DFT results

crystal & space group & theory & remark & formation energy from the elements [eV per atom] & experiment \\
\hline
BaPdBi$_2$ intermetallic & Cmcm & r2SCAN+SOC & doubtful: it includes the strain energy of another functional's geometry & -0.74 & - \\
CoPd intermetallic & P-6m2 & OFR2 & - & 0.11 & - \\
ordered LaGe$_{0.5}$Si$_{0.5}$ & Amm2 & r2SCAN & - & -0.87 & - \\
monoclinic B2S3 & P21/c & PBE0 & - & -0.47 & formation enthalpy = -252.3 kJ/mol (monoclinic, 298 K) \\
Ga3AlPSb3 & R3m & HSE06 & doubtful: it includes the strain energy of another functional's geometry & -0.27 & - \\
Zr3In2N2 & R-3m & r2SCAN & - & -1.18 & - \\
magnesium cadmium zinc sulfide (MgCd$_4$Zn$_3$S$_8$) & Cm & SG4 & doubtful: it includes the strain energy of another functional's geometry & -0.70 & - \\
Cd$_3$AsCl$_3$ & Pnma & r2SCAN+rVV10 & - & -0.96 & - \\
iron cobalt silicide (Fe$_3$Co$_3$Si$_2$) & R3m & r2SCAN & - & -0.38 & - \\
Ca2RuSbO6 & C2/m & MS-PBEl & doubtful: it includes the strain energy of another functional's geometry & -1.88 & - \\
SrAlAsTe & Pca21 & HSE06 & - & -1.12 & - \\
CdAg$_2$SiSe$_2$Te$_2$ & C2 & r2SCAN & - & -0.32 & - \\